{"formula": "chromium titanium nitride CrTiN2", "sg": "R-3m, rhombohedral", "xc": "DFT (r2SCAN)", "formation energy [eV per atom]": -1.37}
{"formula": "indium rhodium vanadium oxide InRhV2O8", "sg": "Pmma, orthorhombic", "xc": "DFT (r2SCAN)", "formation energy [eV per atom]": -2.06}